GaSiY2 (space group Amm2, no. 38)
functional: DFT (r2SCAN)
volume of the unit cell (Z = 2): 182.2 Å³

A15 molybdenum
functional: DFT (r2SCAN)
volume of the unit cell: 127.0 Å³
number of atoms in the cell: 8

Al2Ga2N3P (space group P3m1, no. 156)
functional: DFT (PBEsol)
volume of the unit cell (8 atoms): 102.1 Å³

IrKTe2 (space group R-3m, no. 166)
functional: r²SCAN+rVV10
volume of the unit cell (hexagonal axes): 331.4 Å³
number of atoms in the cell: 12
volume per atom: 27.62 Å³

Ba2GaSn4Zn3 (space group P-4m2, no. 115)
functional: DFT (r2SCAN)
volume of the unit cell: 259.6 Å³
number of formula units Z: 1

rutile hafnium(IV) oxide (space group P42/mnm, no. 136)
functional: SCAN
volume of the unit cell: 73.54 Å³
number of formula units Z: 2

Hf2ZrSnS8 (space group C2/m)
functional: rVV10
volume of the unit cell (Z = 2): 555.9 Å³

La4CoPdSn8 (space group Cm)
functional: DFT (r2SCAN)
volume of the unit cell (Z = 2): 751.5 Å³